Calculated properties

InGa4As2Sb3 (space group I-4m2, No. 119) by DFT (PBEsol) => softest optical mode frequency at q = 0 (negative if unstable) 33.92 cm⁻¹
Sr3La4O9 (space group R32, No. 155) by DFT (PBEsol) => softest optical mode frequency at q = 0 (negative if unstable) -55.73 cm⁻¹, orientationally averaged electronic relative permittivity εr,∞ 4.160, static refractive index n(0) averaged over directions 2.040, birefringence Δn (ne − no) -0.003
ScCu3Al2O6 (space group P-3m1, No. 164) by DFT (PBEsol) => softest optical mode frequency at q = 0 (negative if unstable) 46.70 cm⁻¹, orientationally averaged electronic relative permittivity εr,∞ 5.922, static refractive index n(0) averaged over directions 2.433, birefringence Δn (ne − no) -0.290
P2Se (space group P21/m), -1.5% biaxial strain in the (001) plane by DFT-LDA => softest optical mode frequency at q = 0 (negative if unstable) 80.22 cm⁻¹